First-principles data

Q: What does r2SCAN meta-GGA give for BaRuPtO6 (space group P312)?
A: The cell volume is 136.1 Å³, the number of atoms in the cell is 9 and the volume per atom is 15.12 Å³.

Q: What does r2SCAN meta-GGA give for orthorhombic Sc₂(TeO₃)₃ (space group Pnma, orthorhombic)?
A: The cell volume is 790.2 Å³, the number of atoms in the cell is 56 and the volume per atom is 14.11 Å³.